Formula & Symmetry & Case & Method & Remark & Result \\
\hline
HoNi2Si2 & I4/mmm & - & DFT-r2SCAN & - & bare conduction-electron plasma energy Ep 5.13 eV; minimum Drude plasma frequency over polarization directions 4.62 eV; energy of the lowest-lying plasmon 17.13 eV; −ε1/ε2 at 633 nm 0.18; solar-weighted absorptance of an optically thick sample 42 %; light transmittance τv of a 10 nm layer 43 % \\
ordered LiTa0.75Nb0.25O3 & R3 & conduction electrons & r2SCAN+SOC & - & thermopower at 600 K for a doping level of 1e+18 cm⁻³ -778 uV/K; thermopower at 600 K for a doping level of 1e+19 cm⁻³ -580 uV/K; thermopower at 600 K for a doping level of 1e+20 cm⁻³ -382 uV/K; thermopower at 600 K for a doping level of 1e+21 cm⁻³ -185 uV/K \\
half-Heusler HoNiBi & - & conduction electrons & DFT-HSE06 & - & thermopower at 600 K for a doping level of 1e+18 cm⁻³ 32 uV/K; thermopower at 600 K for a doping level of 1e+19 cm⁻³ -240 uV/K; thermopower at 600 K for a doping level of 1e+20 cm⁻³ -251 uV/K; thermopower at 600 K for a doping level of 1e+21 cm⁻³ -85 uV/K \\
R-3 CrBr3(0001) on Pnnm FeSe2(001) & - & - & r2SCAN+rVV10 & - & work per unit area to separate the interface into two free surfaces 0.574 J m⁻²; d_min (film–substrate) 3.44 angstrom; interface dipole potential 0.213 eV \\
FeCo5 & C2/m & - & DFT-r2SCAN & - & B0 205 GPa \\
NaLaTc2O8 & I-4 & - & DFT-HSE06 & - & size of the largest magnetic moment inside any technetium atomic sphere 0.43 μ_B \\
Cu2MgSiSe4 & I-42m & - & DFT-r2SCAN & - & maximum longitudinal piezoelectric stress coefficient 0.14 C m⁻²; effective d33 along the optimum direction 1.9 pC/N; largest shear piezoelectric strain coefficient 4.5 pC/N; magnitude of dh 0.0 pC/N; largest longitudinal open-circuit electric field per unit uniaxial stress 23.0 mV m/N; highest thickness coupling coefficient k_t² 0.2 % \\
Ag2CdI4 & I-42m & free holes & HSE06+SOC & - & thermopower at 600 K for a doping level of 1e+18 cm⁻³ 623 uV/K; thermopower at 600 K for a doping level of 1e+19 cm⁻³ 426 uV/K; thermopower at 600 K for a doping level of 1e+20 cm⁻³ 238 uV/K; thermopower at 600 K for a doping level of 1e+21 cm⁻³ 89 uV/K \\
film of hexagonal YSi2(10-10) on hexagonal Na3As(10-11) & - & - & r2SCAN+rVV10 with HSE06 band edges & this method failed a lab check: a barrier's change between two metals on one substrate & Schottky barrier Φn -0.08 eV; Schottky barrier Φp 0.80 eV \\
Ti5PdPt4 & P4/mmm & - & DFT-r2SCAN & - & N(EF) 0.62 per eV per atom \\
CsZnZrTe3 & P21/m & - & r2SCAN+rVV10 & - & total magnetic moment per atom 0.00 μB/atom \\
V2WRh9 & P4/mmm & - & DFT-r2SCAN & - & DOS at the Fermi level (SOC included) 0.53 per eV per atom; cohesive energy Ec including the spin-orbit interaction 5.70 eV atom⁻¹ \\
ordered Sn2HgS1.5Te1.5 & Pm & at 1 gigapascals & r2SCAN+rVV10 & - & conduction-band effective mass 0.17 m0 \\
RbTiPo2 & C2/c & - & r2SCAN+rVV10 shifted to the HSE06 gap & - & refractive index extrapolated to infinite wavelength 2.56; high-frequency dielectric constant ε∞ 6.58; refractive index at 589 nm 2.92; long-wavelength birefringence 0.401; optical birefringence at 589 nm 0.491; direct absorption onset at α = 1 μm⁻¹ 1.73 eV \\
CsNa4Ag3F12 & Im-3 & - & DFT-HSE06 & - & computed band gap 0.00 eV \\
NiPdSi & P4/nmm & - & DFT-r2SCAN & - & E_f -0.48 eV atom⁻¹ \\